compound, symmetry, theory, remark, result
trigonal potassium zinc gallium phosphide (KZnGa₃P₄), "P3m1, #156", r2SCAN meta-GGA, -, unit cell volume 386.1 Å³; number of atoms in the cell 18
monoclinic Sc₂GeO₅, "C2/c, #15", HSE06 hybrid DFT, -, unit cell volume (Z = 8) 798.7 Å³; volume per atom 12.48 Å³
monoclinic intermetallic Pd₂Pt₂Cu₅Au₁₁, "C2/m, #12", r2SCAN meta-GGA, -, unit cell volume (Z = 2) 624.4 Å³; volume per atom 15.61 Å³
cubic intermetallic KMg₂Ga, "F4̄3m, #216", DFT (PBEsol), doubtful, unit cell volume (Z = 4) 405.3 Å³
tetragonal intermetallic FeNi₂Ag, "P4/mmm, #123", SevenNet-0 (machine-learned potential), doubtful: it relaxed to a cell whose proportions differ from the given one's by over 8%, unit cell volume 51.93 Å³; number of formula units Z 1
2H-tungsten diselenide, -, vdW-DF2, -, unit cell volume 140.7 Å³; number of formula units Z 2; volume per atom 23.45 Å³
CaYCu2Ge2, P-3m1, r2SCAN meta-GGA, -, unit cell volume (6 atoms) 119.6 Å³
orthorhombic intermetallic TaRuPtCu, "Pmmm, #47", TM, -, unit cell volume 57.08 Å³; number of formula units Z 1
tetragonal intermetallic SrAuAl₃, "I4mm, #107", DFT (PBEsol), -, unit cell volume 210.1 Å³; number of formula units Z 2
orthorhombic intermetallic LaCoNi, "Imma, #74", r2SCAN meta-GGA, -, unit cell volume (Z = 4) 197.9 Å³
monoclinic ordered Sn₀.₁₂₅Ge₀.₁₂₅Si₀.₇₅O₂, "C2, #5", PET-OMat-S (machine-learned potential), -, unit cell volume 766.4 Å³; number of atoms in the cell 48; volume per atom 15.97 Å³
SnMoO4, C2, r2SCAN meta-GGA, -, unit cell volume (12 atoms) 226.2 Å³
hexagonal Zr₆SiP₂, "P6̄2m, #189", HSE06 hybrid DFT, -, unit cell volume 169.5 Å³; number of formula units Z 1
YOI, P4/nmm, DFT-LDA, -, unit cell volume (Z = 2) 133.7 Å³
orthorhombic intermetallic Sr₂Zn₃, "Cmcm, #63", r2SCAN meta-GGA, -, unit cell volume (Z = 4) 553.8 Å³
rhombohedral SbGa₃P₂As₂, "R3m, #160", r2SCAN meta-GGA, -, "unit cell volume (hexagonal axes, 24 atoms) 571.5 Å³"
orthorhombic lanthanum palladium germanide (LaPdGe), "Pnma, #62", r2SCAN meta-GGA, -, unit cell volume (12 atoms) 265.8 Å³
tetragonal copper thallium selenide (Cu₂TlSe₂), "I4/mmm, #139", DFT (PBEsol), -, unit cell volume 202.0 Å³; number of atoms in the cell 10
cubic intermetallic Pt₇Al, "Fm3̄m, #225", GFN1-xTB (tight binding), -, unit cell volume (Z = 4) 520.7 Å³
demicheleite-(Cl) (bismuth sulfochloride), -, r2SCAN+rVV10, -, unit cell volume 301.0 Å³; number of formula units Z 4
tetragonal Al₃P₂Sb, "I4̄m2, #119", DFT (PBEsol), -, unit cell volume (Z = 2) 276.4 Å³
orthorhombic intermetallic Sr₃Pd₃Ga₂Sn, "Amm2, #38", HSE06 hybrid DFT, "doubtful: the cells may differ in a second way, such as a distortion that only some of them made, so their differences needn't come from the stated change", unit cell volume (Z = 2) 429.4 Å³
monoclinic hafnium titanium nitride (Hf₄Ti₃N₇), "C2/m, #12", r2SCAN meta-GGA, -, unit cell volume (Z = 2) 301.8 Å³
tetragonal barium copper gold arsenide (Ba₄CuAuAs₂), "P4/mmm, #123", BEEF-vdW, -, unit cell volume 259.8 Å³; number of atoms in the cell 8
monoclinic strontium lutetium fluoride (SrLuF₅), "C2/c, #15", SevenNet-0 (machine-learned potential), -, unit cell volume (Z = 4) 378.8 Å³
rhombohedral RbO₃Br, "R3m, #160", DFT (PBEsol), -, unit cell volume (hexagonal axes) 264.7 Å³; number of formula units Z 3
trigonal zirconium palladium boride (Zr₃Pd₄B₃), "P321, #150", r2SCAN meta-GGA, -, unit cell volume (20 atoms) 279.2 Å³; volume per atom 13.96 Å³
orthorhombic intermetallic HfZrTi₄, "Immm, #71", HSE12s, -, unit cell volume 229.6 Å³; number of atoms in the cell 12
orthorhombic manganese(III) oxide, "Iba2, #45", r2SCAN+U, -, unit cell volume (Z = 4) 211.4 Å³
orthorhombic lead telluride, "Cmcm, #63", GFN1-xTB (tight binding), -, unit cell volume 241.3 Å³; number of atoms in the cell 8
hexagonal intermetallic Ba₂RhAg, "P6₃/mmc, #194", vdW-DF-cx, -, unit cell volume 292.1 Å³; number of atoms in the cell 8; volume per atom 36.51 Å³
hexagonal lanthanum nickel manganite, "P6₃/mmc, #194", r2SCAN+rVV10, -, unit cell volume 245.0 Å³; number of atoms in the cell 20; volume per atom 12.25 Å³